Calculated properties

Ba₂Pt₆CuSi (space group R-3m, No. 166); r²SCAN; resistivity times mean free path along worst axis 108 ×10⁻¹⁶ Ω m²
La₆ZnGa (space group I4/mmm, No. 139); r²SCAN; resistivity times mean free path along worst axis 74.9 ×10⁻¹⁶ Ω m²
BaAu2BiSb (space group P21/m); r2SCAN+rVV10; resistivity times mean free path along worst axis 55.0 ×10⁻¹⁶ Ω m²
Cr3Ni2Rh3 (space group Immm); r²SCAN; resistivity times mean free path along worst axis 31.6 ×10⁻¹⁶ Ω m²
YPdPt2 (space group P4/mmm); r²SCAN; resistivity times mean free path along worst axis 15.0 ×10⁻¹⁶ Ω m²
V₅MnRu₂ (space group I4/mmm, No. 139); r²SCAN; resistivity times mean free path along worst axis 13.6 ×10⁻¹⁶ Ω m²; spin polarisation of current 27 %
LaNi₂Ge₃ (space group I4/mmm, No. 139); r²SCAN; resistivity times mean free path along worst axis 39.1 ×10⁻¹⁶ Ω m²
NiPd₈Pt₂ (space group C2/m, No. 12); r²SCAN; resistivity times mean free path along worst axis 10.6 ×10⁻¹⁶ Ω m²; spin polarisation of current 29 %